Computed values

Fe3GaN (#63) by r²SCAN -> site moments (Ga) -0.04 μB, site moments (N) 0.06 μB
NbCoGa (#189) by r²SCAN -> site moments (Nb) 0.05 μB
Zr2MnFe (#123) by r²SCAN -> site moments (Zr) -0.55 μB, site moments (Mn) 3.57 μB, site moments (Fe) 1.89 μB